First-principles data

- N2/NaF(001) adsorption system at a substrate strain of −2%: PySCF (PBE0-D3 in an embedded cluster) binding energy 0.0753 eV
- F on a 3-fold site in a 2 nm HfO2 film over a 1 nm SiO2 interfacial layer with a +0.2 V dipole layer: VASP (HSE06 single points, Freysoldt) binding energy 0.000 eV, log10 of the threshold drift in mV -1.20, log10 of the gate leakage in A/cm² -2.07, log10 of the telegraph noise in µV 1.90
- CO adsorbed on NaF(001): CCSD(T) embedded in MP2 and periodic PBE-D3 binding energy 0.0694 eV